First-principles data

With r2SCAN+rVV10, we obtain for Cs2KScSb2 (Ibam) an energy above the ground-state hull of 0.0 meV atom⁻¹, an energy of cohesion of 2.87 eV atom⁻¹, a density ρ of 3.89 g/cm^3 and a formation enthalpy with spin-orbit coupling of -0.822 eV atom⁻¹.
Calculations on RbCa(CO3)F (P-62m) with r2SCAN yield an energy above the ground-state hull of 0.0 meV atom⁻¹, an energy of cohesion of 5.46 eV atom⁻¹ and a density ρ of 3.16 g/cm^3.
Calculations on Li3NdTb2Se6 (C2/m) with r2SCAN (remark: 4f levels left out) yield an energy above the ground-state hull of 2 meV atom⁻¹ and a density ρ of 5.54 g/cm^3.
Calculations on UAgCsSe₃ (Cmcm) with r2SCAN+rVV10 yield an energy above the ground-state hull of 0.0 meV atom⁻¹, an energy of cohesion of 4.32 eV atom⁻¹, a density ρ of 6.59 g/cm^3 and a formation enthalpy with spin-orbit coupling of -1.310 eV atom⁻¹.
Calculations on Ba₂Tl₂S₃ (C2/m) with r2SCAN+rVV10 yield an energy above the ground-state hull of 75 meV atom⁻¹, an energy of cohesion of 4.13 eV atom⁻¹, a density ρ of 6.09 g/cm^3 and a formation enthalpy with spin-orbit coupling of -1.481 eV atom⁻¹.
Calculations on RbMgRhCl6 (P312) with r2SCAN+rVV10 yield an energy above the ground-state hull of 31 meV atom⁻¹, an energy of cohesion of 3.48 eV atom⁻¹ and a density ρ of 2.85 g/cm^3.
Calculations on Ca4LuO(BO3)3 (Cm) with r2SCAN yield an energy above the ground-state hull of 7 meV atom⁻¹, an energy of cohesion of 6.54 eV atom⁻¹ and a density ρ of 3.99 g/cm^3.
Calculations on C₁₄H₁₀N₂NiO₄S₄ (P1̄) with r2SCAN+rVV10 yield an energy above the ground-state hull of 225 meV atom⁻¹, an energy of cohesion of 5.08 eV atom⁻¹ and a density ρ of 1.98 g/cm^3.
Calculations on C₄H₁₂Cl₂PdS₂ (P2₁/c) with r2SCAN+rVV10 yield an energy above the ground-state hull of 23 meV atom⁻¹, an energy of cohesion of 3.73 eV atom⁻¹ and a density ρ of 2.14 g/cm^3.
With r2SCAN+rVV10, we obtain for Lu₂NCl₃ (C2/m) an energy above the ground-state hull of 14 meV atom⁻¹, an energy of cohesion of 5.44 eV atom⁻¹ and a density ρ of 6.18 g/cm^3.
Calculations on Sc₃O₇P (R3m) with r2SCAN yield an energy above the ground-state hull of 79 meV atom⁻¹, an energy of cohesion of 6.61 eV atom⁻¹ and a density ρ of 3.20 g/cm^3.
With r2SCAN+rVV10, we obtain for C₂₂H₂₄N₂O₆S (P1) an energy above the ground-state hull of 270 meV atom⁻¹, an energy of cohesion of 4.82 eV atom⁻¹ and a density ρ of 1.42 g/cm^3.
With r2SCAN+U+rVV10, we obtain for Co₂AgBr₆ (C2/c) an energy above the ground-state hull of 65 meV atom⁻¹ and a density ρ of 4.70 g/cm^3.
Calculations on NdPSe4 (P-1) with r2SCAN+rVV10 (remark: 4f levels left out) yield an energy above the ground-state hull of 26 meV atom⁻¹ and a density ρ of 4.85 g/cm^3.
With r2SCAN+rVV10, we obtain for Rb2(O2)Br2 (P-3m1) an energy above the ground-state hull of 44 meV atom⁻¹, an energy of cohesion of 3.02 eV atom⁻¹ and a density ρ of 2.99 g/cm^3.
Calculations on C6H17Cl3GeO2P2 (P-1) with r2SCAN+rVV10 yield an energy above the ground-state hull of 10 meV atom⁻¹, an energy of cohesion of 3.98 eV atom⁻¹ and a density ρ of 1.70 g/cm^3.
With r2SCAN, we obtain for V₂BiNa₃O₈ (P2₁/c) an energy above the ground-state hull of 0.0 meV atom⁻¹, an energy of cohesion of 4.96 eV atom⁻¹, a density ρ of 4.30 g/cm^3 and a formation enthalpy with spin-orbit coupling of -2.233 eV atom⁻¹.
With r2SCAN+rVV10, we obtain for ScTlNa₂I₆ (R3) an energy above the ground-state hull of 45 meV atom⁻¹, an energy of cohesion of 3.02 eV atom⁻¹, a density ρ of 4.57 g/cm^3 and a formation enthalpy with spin-orbit coupling of -1.235 eV atom⁻¹.
Calculations on C24H44Cu2O10 (P-1) with r2SCAN+rVV10 yield an energy above the ground-state hull of 121 meV atom⁻¹, an energy of cohesion of 4.43 eV atom⁻¹ and a density ρ of 1.42 g/cm^3.
With r2SCAN, we obtain for MgNb3O8 (Cm) an energy above the ground-state hull of 56 meV atom⁻¹, an energy of cohesion of 6.53 eV atom⁻¹ and a density ρ of 4.48 g/cm^3.
Calculations on InSrRbTe₃ (Cmcm) with r2SCAN+rVV10 yield an energy above the ground-state hull of 47 meV atom⁻¹, an energy of cohesion of 3.39 eV atom⁻¹, a density ρ of 4.75 g/cm^3 and a formation enthalpy with spin-orbit coupling of -1.225 eV atom⁻¹.
With r2SCAN+rVV10, we obtain for GdOBr (P4/nmm) an energy above the ground-state hull of 0.0 meV atom⁻¹, an energy of cohesion of 6.09 eV atom⁻¹ and a density ρ of 6.89 g/cm^3.
Calculations on SnZnCu₂Se₂S₂ (Fmm2) with r2SCAN yield an energy above the ground-state hull of 21 meV atom⁻¹, an energy of cohesion of 3.45 eV atom⁻¹, a density ρ of 5.17 g/cm^3 and a formation enthalpy with spin-orbit coupling of -0.512 eV atom⁻¹.
Calculations on InSbS₄ (P2/m) with r2SCAN+rVV10 yield an energy above the ground-state hull of 66 meV atom⁻¹, an energy of cohesion of 3.36 eV atom⁻¹, a density ρ of 4.38 g/cm^3 and a formation enthalpy with spin-orbit coupling of -0.393 eV atom⁻¹.
Calculations on UAgTlSe₃ (Cmcm) with r2SCAN+rVV10 yield an energy above the ground-state hull of 0.0 meV atom⁻¹, an energy of cohesion of 4.24 eV atom⁻¹ and a density ρ of 8.14 g/cm^3.
Calculations on Cu₃Fe₂Se₆O₁₈ (P2₁/c) with r2SCAN+U yield an energy above the ground-state hull of 6 meV atom⁻¹ and a density ρ of 4.53 g/cm^3.
With r2SCAN+rVV10, we obtain for AlInMgSe₄ (I4̄) an energy above the ground-state hull of 4 meV atom⁻¹, an energy of cohesion of 3.75 eV atom⁻¹ and a density ρ of 4.25 g/cm^3.
Calculations on AmCrSrRaO₆ (C2/c) with r2SCAN+U yield an energy above the ground-state hull of 69 meV atom⁻¹, a density ρ of 8.35 g/cm^3 and a formation enthalpy with spin-orbit coupling of -2.889 eV atom⁻¹.
With r2SCAN+rVV10, we obtain for C₂₀H₁₈N₄O₄ (P1̄) an energy above the ground-state hull of 208 meV atom⁻¹, an energy of cohesion of 5.12 eV atom⁻¹ and a density ρ of 1.53 g/cm^3.
Calculations on TiSc₃Na₃S₈ (R3̄m) with r2SCAN yield an energy above the ground-state hull of 11 meV atom⁻¹, an energy of cohesion of 4.81 eV atom⁻¹ and a density ρ of 2.69 g/cm^3.
Calculations on PaLi₃I₇ (Cm) with r2SCAN+rVV10 yield an energy above the ground-state hull of 82 meV atom⁻¹, an energy of cohesion of 3.19 eV atom⁻¹, a density ρ of 4.24 g/cm^3 and a formation enthalpy with spin-orbit coupling of -1.186 eV atom⁻¹.
With r2SCAN, we obtain for Cd₂B₂O₅ (P1̄) an energy above the ground-state hull of 0.0 meV atom⁻¹, an energy of cohesion of 5.25 eV atom⁻¹ and a density ρ of 5.14 g/cm^3.